Simulation summary

Heusler Ru2TiSn; DFT (r2SCAN); C_V,m at 50 K: 16.8 J/(mol K); C_V,m at 100 K: 54.4 J/(mol K); C_V,m at 200 K: 84.4 J/(mol K); C_V,m at 298 K: 92.4 J/(mol K); C_V,m at 600 K: 98.0 J/(mol K); C_V,m at 1000 K: 99.2 J/(mol K)
orthorhombic KCuHfS3 (Cmcm, orthorhombic); DFT (r2SCAN); C_V,m at 50 K: 43.8 J/(mol K); C_V,m at 100 K: 87.6 J/(mol K); C_V,m at 200 K: 126.6 J/(mol K); C_V,m at 298 K: 138.0 J/(mol K); C_V,m at 600 K: 146.4 J/(mol K); C_V,m at 1000 K: 148.8 J/(mol K)
Co2MnSe4 (Fd-3m); DFT (r2SCAN); C_V,m at 50 K: 35.7 J/(mol K); C_V,m at 100 K: 97.3 J/(mol K); C_V,m at 200 K: 147.7 J/(mol K); C_V,m at 298 K: 161.7 J/(mol K); C_V,m at 600 K: 171.5 J/(mol K); C_V,m at 1000 K: 173.6 J/(mol K)
defect chalcopyrite HgAl2S4; DFT (r2SCAN); C_V,m at 50 K: 41.3 J/(mol K); C_V,m at 100 K: 80.5 J/(mol K); C_V,m at 200 K: 130.2 J/(mol K); C_V,m at 298 K: 150.5 J/(mol K); C_V,m at 600 K: 168.0 J/(mol K); C_V,m at 1000 K: 172.2 J/(mol K)
gamma-magnesium orthogermanate (Mg2GeO4); DFT (r2SCAN); C_V,m at 50 K: 5.6 J/(mol K); C_V,m at 100 K: 32.2 J/(mol K); C_V,m at 200 K: 88.9 J/(mol K); C_V,m at 298 K: 123.2 J/(mol K); C_V,m at 600 K: 158.2 J/(mol K); C_V,m at 1000 K: 168.7 J/(mol K)
orthorhombic Dy3GaS6 (Cmc21, orthorhombic); DFT (r2SCAN); C_V,m at 50 K: 63 J/(mol K); C_V,m at 100 K: 138 J/(mol K); C_V,m at 200 K: 207 J/(mol K); C_V,m at 298 K: 228 J/(mol K); C_V,m at 600 K: 244 J/(mol K); C_V,m at 1000 K: 247 J/(mol K)
KEuSiS4 (P21); DFT (r2SCAN); C_V,m at 50 K: 52.5 J/(mol K); C_V,m at 100 K: 100.1 J/(mol K); C_V,m at 200 K: 140.7 J/(mol K); C_V,m at 298 K: 156.1 J/(mol K); C_V,m at 600 K: 169.4 J/(mol K); C_V,m at 1000 K: 172.9 J/(mol K)
hexagonal TlNiF3; r2SCAN+U; C_V,m at 50 K: 35.0 J/(mol K); C_V,m at 100 K: 68.0 J/(mol K); C_V,m at 200 K: 100.5 J/(mol K); C_V,m at 298 K: 112.0 J/(mol K); C_V,m at 600 K: 121.5 J/(mol K); C_V,m at 1000 K: 123.5 J/(mol K)
orthorhombic PbMnO(BO3) (Pnma, orthorhombic); r2SCAN+U; C_V,m at 50 K: 25.9 J/(mol K); C_V,m at 100 K: 56.0 J/(mol K); C_V,m at 200 K: 96.6 J/(mol K); C_V,m at 298 K: 121.1 J/(mol K); C_V,m at 600 K: 153.3 J/(mol K); C_V,m at 1000 K: 165.9 J/(mol K)
rhombohedral Bi2FeInO6 (R3, rhombohedral); r2SCAN+U; C_V,m at 50 K: 45 J/(mol K); C_V,m at 100 K: 100 J/(mol K); C_V,m at 200 K: 174 J/(mol K); C_V,m at 298 K: 207 J/(mol K); C_V,m at 600 K: 237 J/(mol K); C_V,m at 1000 K: 245 J/(mol K)
monoclinic NaNd2OsO6 (P21/c, monoclinic); DFT (r2SCAN); C_V,m at 50 K: 37 J/(mol K); C_V,m at 100 K: 89 J/(mol K); C_V,m at 200 K: 162 J/(mol K); C_V,m at 298 K: 199 J/(mol K); C_V,m at 600 K: 234 J/(mol K); C_V,m at 1000 K: 244 J/(mol K)
orthorhombic K3Cu2O4 (Cmcm, orthorhombic); DFT (r2SCAN); C_V,m at 50 K: 45.0 J/(mol K); C_V,m at 100 K: 103.5 J/(mol K); C_V,m at 200 K: 162.0 J/(mol K); C_V,m at 298 K: 188.1 J/(mol K); C_V,m at 600 K: 214.2 J/(mol K); C_V,m at 1000 K: 220.5 J/(mol K)
KYSiS4 (P21); DFT (r2SCAN); C_V,m at 50 K: 44.8 J/(mol K); C_V,m at 100 K: 93.1 J/(mol K); C_V,m at 200 K: 136.5 J/(mol K); C_V,m at 298 K: 154.0 J/(mol K); C_V,m at 600 K: 168.7 J/(mol K); C_V,m at 1000 K: 172.2 J/(mol K)
triclinic K2CdSb(SH)S3 (P-1, triclinic); r2SCAN+rVV10; C_V,m at 50 K: 81.0 J/(mol K); C_V,m at 100 K: 138.6 J/(mol K); C_V,m at 200 K: 184.5 J/(mol K); C_V,m at 298 K: 199.8 J/(mol K); C_V,m at 600 K: 212.4 J/(mol K); C_V,m at 1000 K: 217.8 J/(mol K)
orthorhombic Sm2ZrS5 (Pnma, orthorhombic); DFT (r2SCAN); C_V,m at 50 K: 43.2 J/(mol K); C_V,m at 100 K: 107.2 J/(mol K); C_V,m at 200 K: 164.8 J/(mol K); C_V,m at 298 K: 182.4 J/(mol K); C_V,m at 600 K: 195.2 J/(mol K); C_V,m at 1000 K: 197.6 J/(mol K)
Li2SrSnS4 (I-42m); DFT (r2SCAN); C_V,m at 50 K: 47.2 J/(mol K); C_V,m at 100 K: 103.2 J/(mol K); C_V,m at 200 K: 160.0 J/(mol K); C_V,m at 298 K: 179.2 J/(mol K); C_V,m at 600 K: 194.4 J/(mol K); C_V,m at 1000 K: 197.6 J/(mol K)
tetragonal MgAs2O4 (P42/mbc, tetragonal); DFT (r2SCAN); C_V,m at 50 K: 21.0 J/(mol K); C_V,m at 100 K: 53.9 J/(mol K); C_V,m at 200 K: 103.6 J/(mol K); C_V,m at 298 K: 131.6 J/(mol K); C_V,m at 600 K: 161.0 J/(mol K); C_V,m at 1000 K: 169.4 J/(mol K)
HfCrSi (Pnma); DFT (r2SCAN); C_V,m at 50 K: 14.7 J/(mol K); C_V,m at 100 K: 36.9 J/(mol K); C_V,m at 200 K: 59.1 J/(mol K); C_V,m at 298 K: 66.9 J/(mol K); C_V,m at 600 K: 72.6 J/(mol K); C_V,m at 1000 K: 74.1 J/(mol K)
ZnMnF6 (P-31c); r2SCAN+U; C_V,m at 50 K: 24.8 J/(mol K); C_V,m at 100 K: 70.4 J/(mol K); C_V,m at 200 K: 131.2 J/(mol K); C_V,m at 298 K: 160.8 J/(mol K); C_V,m at 600 K: 188.0 J/(mol K); C_V,m at 1000 K: 195.2 J/(mol K)
BiGa3(BO3)4 (R32); DFT (r2SCAN); C_V,m at 50 K: 38 J/(mol K); C_V,m at 100 K: 116 J/(mol K); C_V,m at 200 K: 240 J/(mol K); C_V,m at 298 K: 314 J/(mol K); C_V,m at 600 K: 422 J/(mol K); C_V,m at 1000 K: 466 J/(mol K)
MgZnTe2 (Cm); r2SCAN+rVV10; C_V,m at 50 K: 40.4 J/(mol K); C_V,m at 100 K: 69.2 J/(mol K); C_V,m at 200 K: 89.6 J/(mol K); C_V,m at 298 K: 94.8 J/(mol K); C_V,m at 600 K: 98.4 J/(mol K); C_V,m at 1000 K: 99.2 J/(mol K)
monoclinic lithium metaplumbate (Li2PbO3) (C2/c, monoclinic); DFT (r2SCAN); C_V,m at 50 K: 21.0 J/(mol K); C_V,m at 100 K: 55.2 J/(mol K); C_V,m at 200 K: 102.6 J/(mol K); C_V,m at 298 K: 123.6 J/(mol K); C_V,m at 600 K: 142.2 J/(mol K); C_V,m at 1000 K: 147.0 J/(mol K)
novgorodovaite (Ca2(C2O4)Cl2·2H2O); DFT (r2SCAN); C_V,m at 50 K: 40 J/(mol K); C_V,m at 100 K: 118 J/(mol K); C_V,m at 200 K: 200 J/(mol K); C_V,m at 298 K: 245 J/(mol K); C_V,m at 600 K: 309 J/(mol K); C_V,m at 1000 K: 346 J/(mol K)
orthorhombic Ba2ZnP2 (Ibam, orthorhombic); r2SCAN+rVV10; C_V,m at 50 K: 47.5 J/(mol K); C_V,m at 100 K: 86.5 J/(mol K); C_V,m at 200 K: 112.0 J/(mol K); C_V,m at 298 K: 118.5 J/(mol K); C_V,m at 600 K: 123.0 J/(mol K); C_V,m at 1000 K: 124.0 J/(mol K)